Within r2SCAN, As2Bi2HgIn in Pm is found to have a frequency of the lowest Γ-point optical mode (negative values denote imaginary frequencies) of 41.08 cm^-1.